| compound | space group | system | theory | workfunction [eV] |
|---|---|---|---|---|
| Ba8As5Se | I-4 | (110) surface, outermost layer Ba, subsurface As, 2 Ba, As, Ba and As | r2SCAN+rVV10 | 2.8 |
| Ba2Cr3As2O2 | I4/mmm | (100) surface, outermost layer Ba2Cr3As2O2, subsurface Ba2Cr3As2O2 | r2SCAN meta-GGA | 3.2 |